First-principles data

tetragonal Sc2CoNiC (P4/mmm) by DFT (r2SCAN) → magnetic moment 1.29 μB per formula unit
orthorhombic BaMnSe2O7 (Ama2) by PBE+U → magnetic moment 0.00 μB per formula unit
rhombohedral CoCu6Al (R-3m) by DFT (r2SCAN) (remark: another spin order may be lower) → magnetic moment 1.96 μB per formula unit
tetragonal Sr2IrPdO6 (I4/m) by revTPSS (remark: another spin order may be lower) → magnetic moment 2.62 μB per formula unit
cubic K3NaZrO4 (P-43m) by hybrid DFT (HSE06) → magnetic moment 0.00 μB per formula unit
orthorhombic Ba2PbBi2 (Immm) by r2SCAN+rVV10 → magnetic moment 0.00 μB per formula unit
monoclinic Mn7Sb2S10 (C2) by r2SCAN+rVV10 → magnetic moment 0.00 μB per formula unit
monoclinic Al5Sb3Te3 (Cm) by DFT (r2SCAN) → magnetic moment 0.00 μB per formula unit